First-principles data

Compound & Symmetry & Method & Result \\
\hline
MoRhRuW & Pmmm, orthorhombic & MACE-MPA-0 (machine-learned potential) & volume of the unit cell (4 atoms) 59.79 Å³ \\
PdSn₂ & Cmce, orthorhombic & DFT-r2SCAN & cell volume (12 atoms) 265.0 Å³; volume per atom 22.08 Å³ \\